DFT results

Q: What does r²SCAN+rVV10 give for Al5 F30 In4 Tl1 (No. 2)?
A: The energy of formation is -3.3 eV/atom.

Q: What does r²SCAN+U give for Ga1 Mo1 O6 Sn1 (No. 102)?
A: The net moment is 0.0 μB/atom.

Task: estimate the r²SCAN+rVV10 result for C$_{28}$H$_{28}$CuN$_{2}$O$_{8}$ (No. 2).
Answer: mean Bader basin volume (N) 12.2 Å³, mean Bader basin volume (H) 5.9 Å³, mean Bader basin volume (Cu) 9.7 Å³, mean Bader basin volume (C) 9.7 Å³ and mean Bader basin volume (O) 15.7 Å³

Q: What does r²SCAN+U give for potassium lead hexanitronickelate(II) (No. 202)?
A: The site moments (Ni) is 1.59 μB and the site moments (N) is 0.03 μB.

Task: estimate the r²SCAN+rVV10 result for C$_{18}$H$_{22}$Br$_{4}$Hg$_{2}$S$_{2}$ (No. 2).
Answer: energy above hull 86 meV/atom, cohesive energy 4.37 eV/atom, density 2.93 g/cm³ and formation energy with spin-orbit coupling -0.129 eV/atom

Task: estimate the DFT-r2SCAN result for Mg3NbRh4 (I4/mmm).
Answer: plasma frequency 3.88 eV, rms Fermi velocity 5.40 ×10⁵ m/s, resistivity times mean free path 18.9 ×10⁻¹⁶ Ω m², lowest plasma frequency 3.81 eV, highest plasma frequency 3.91 eV and resistivity times mean free path along best axis 17.6 ×10⁻¹⁶ Ω m²

Task: estimate the DFT-HSE06 result for As1 Br2 F1 Sr3 (No. 123).
Answer: lowest optical phonon at the zone centre (negative if imaginary) -157.5 cm⁻¹

Q: What does TM give for Ti2NbTe4 (C2/m)?
A: The density of states within about 0.2 eV of the Fermi level is 0.803 states/eV per atom, the spin polarisation near the Fermi level is 16.83 % and the largest spin moment on one atom is 0.726 μB.

Task: estimate the r²SCAN+rVV10 with the gap of HSE06, with independent particles result for Se3 V2 (No. 12).
Answer: film's extinction coefficient k at 193 nm 1.63 and film's refractive index n at 193 nm 1.31

Task: estimate the r²SCAN + SOC result for electrons in C7H7MgNO6 (C2/c).
Answer: highest power factor over relaxation time (300 K) 8.6 ×10¹⁰ W/(m K² s), highest power factor over relaxation time (600 K) 13 ×10¹⁰ W/(m K² s) and highest power factor over relaxation time (900 K) 13 ×10¹⁰ W/(m K² s)

Task: estimate the r²SCAN+rVV10 result for magnesium oxide (100) [Fm$\bar{3}$m] deposited on copper(111) [Fm$\bar{3}$m] (remark: an idealized interface; this method failed its lab check).
Answer: inverse interface capacitance with frozen ions -1.5 m²/F and added equivalent oxide thickness with frozen ions -0.5 Å

Q: What does DFT-r2SCAN give for open-framework elemental silicon (Si24)?
A: The rms displacement along one axis at 0 K (Si) is 0.049 Å.

Task: estimate the DFT-HSE06 result for Ba3 Dy1 O9 Pu2 (No. 164) (remark: 4f levels left out).
Answer: calculated band gap 1.1 eV

Task: estimate the r²SCAN with HSE06 band edges result for a praseodymium-on-magnesium substitution (PrMg) in Al14 Mg3 O24 (No. 8) (under growth conditions most conducive to the defect, on the 2a site at (0, 0, 0)) (remark: further charges may be stable).
Answer: formation energy with Fermi level in mid gap 1.23 eV

Task: estimate the DFT-r2SCAN result for Li5 O5 Sb1 (No. 12).
Answer: electron density of states mass 0.56 m_e, effective density of conduction states at 300 K 1.1e+19 per cm³, distance to the next conduction band 2.07 eV, hole mass 1.9 m_e, hole density of states mass 3.8 m_e and effective density of valence states at 300 K 1.8e+20 per cm³

Q: What does r²SCAN+rVV10 give for K3La3USe8 (R-3m)?
A: The energy above hull is 32 meV/atom, the cohesive energy is 4.84 eV/atom, the density is 4.65 g/cm³ and the formation energy with spin-orbit coupling is -1.968 eV/atom.